First-principles data

GAM predicts that BaCuPb2 (Cmcm) has a volume of the conventional unit cell of 532.4 Å³ and a number of atoms in the cell of 16. MACE-MPA-0+D3(BJ) (machine-learned potential) gives ScIn3O6 (R3) a volume of the conventional unit cell (hexagonal axes, Z = 3) of 381.0 Å³ and a volume per atom of 12.70 Å³. optB88-vdW predicts that In3Ge (I4/mmm) has a volume of the conventional unit cell (Z = 2) of 209.6 Å³ and a volume per atom of 26.20 Å³. r2SCAN+rVV10 gives NiSi (C2/m) a volume of the conventional unit cell of 94.89 Å³ and a number of formula units Z of 4.